crystal; symmetry; system; method; Seebeck coefficient (1e+18 cm⁻³ doping, 900 K) [uV/K]; Seebeck coefficient (1e+19 cm⁻³ doping, 900 K) [uV/K]; Seebeck coefficient (1e+20 cm⁻³ doping, 900 K) [uV/K]; Seebeck coefficient (1e+21 cm⁻³ doping, 900 K) [uV/K]
SnCa2O2S2; No. 12; electron carriers; r2SCAN with spin–orbit coupling; -745; -547; -349; -154
SnBa3TeS4; No. 63; electron carriers; r2SCAN with spin–orbit coupling; -605; -408; -219; -74
TaAgTeO6; No. 163; electron carriers; HSE06 with spin–orbit coupling; -654; -456; -259; -75
digallium tritelluride (Ga2Te3); No. 9; electron carriers; HSE06 with spin–orbit coupling; -656; -462; -274; -120